{"formula": "ordered Cd0.75Hg0.25Se", "sg": "R3m, rhombohedral", "xc": "LDA", "V/N [Å³ per atom]": 27.1}
{"formula": "Sr2YSnO6", "sg": "P21/c, monoclinic", "xc": "r2SCAN", "calculated Eg [eV]": 0.00}
{"formula": "aluminum orthotantalate", "sg": "C2/m, monoclinic", "case": "Ta monovacancy", "xc": "r2SCAN with HSE06 band edges", "ZPL (h⁺ capture at q = -2) [eV]": 2.94, "lattice relaxation energy for hole capture by the -2 charge state [eV]": 1.01, "mean phonon energy of the q → q + 1 hole-capture transition with q = -2 [meV]": 77, "lower-bound Huang-Rhys factor for capture of a hole by the defect with charge -2": 13.1, "crossing-point barrier for nonradiative multiphonon hole capture by the center in charge state -2 [eV]": 0.92, "PL peak position for radiative hole capture by the -2 charge state [eV]": 1.93}
{"formula": "La5RhSn2", "sg": "Pbam", "xc": "r2SCAN", "EFG tensor eigenvalue Vzz for Rh [×10²¹ V/m²]": 22.1, "electric field gradient asymmetry η at the rhodium nucleus": 0.07, "EFG tensor eigenvalue Vzz for Sn [×10²¹ V/m²]": 4.89, "electric field gradient asymmetry η at the tin nucleus": 0.32}
{"formula": "bixbyite diindium trioxide", "case": "Mo replacing In next to a F interstitial defect", "xc": "r2SCAN", "remark": "Mo_In–F_i(+2) is lower with its parts further apart; F_i can rearrange into a lower defect", "E_bind ((Mo_{In}–F_{i}) (q = +2) formed from Mo_{In} (q = +3) + F_{i} (q = -1), energy cost of separating the pair) [eV]": 1.24}
{"formula": "C4H4F3LiO6S", "sg": "P21/c, monoclinic", "xc": "r2SCAN+rVV10", "E_above_hull [meV per atom]": 248, "cohesive energy [eV per atom]": 4.58, "theoretical density [g cm⁻³]": 1.99}
{"formula": "Na3LuI6", "sg": "C2", "xc": "r2SCAN+rVV10", "5d-projected electron count per Lu site in the occupied bands": 1.9, "4f-projected electron count per Lu site in the occupied bands": 14, "Lu 4f-band center vs. VBM (occupied states) [eV]": -4.25, "5p-projected electron count per I site in the occupied bands": 5.5, "I 5p-band center vs. VBM (occupied states) [eV]": -1.19}
{"formula": "Ti5GaSb2", "sg": "I4/mcm, tetragonal", "xc": "r2SCAN", "remark": "metallic, and in good metals electrons carry most of the heat", "B/G": 1.74, "longitudinal acoustic velocity [km/s]": 5.89, "S-wave velocity VS [km/s]": 3.36, "average acoustic velocity [km/s]": 3.73, "Debye characteristic temperature [K]": 427, "minimal lattice thermal conductivity (k_min) [W/(m K)]": 1.0}
{"formula": "Zr2TcPd", "sg": "Fm-3m, cubic", "xc": "r2SCAN", "formation enthalpy [eV per atom]": -0.55}
{"formula": "NpAsTe", "sg": "P4/nmm, tetragonal", "xc": "CHGNet 0.3.0 (machine-learned potential)", "V/N [Å³ per atom]": 24.7}
{"formula": "CuSi2P3", "sg": "Cc, monoclinic", "case": "C replacing P, site 4a: 0.12 0.25 0.88", "xc": "r2SCAN with HSE06 band edges", "acceptor level (0/-) above Ev [eV]": 0.05, "acceptor level (0/-) below Ec [eV]": 0.93}
{"formula": "dibarium trisilicate", "sg": "P21, monoclinic", "xc": "r2SCAN", "E_above_hull [meV per atom]": 0.0, "cohesive energy [eV per atom]": 6.34, "theoretical density [g cm⁻³]": 3.96, "expt.": "Ba2Si3O8 (phase not stated): density = 3.93 g/cm³ (given as specific gravity)"}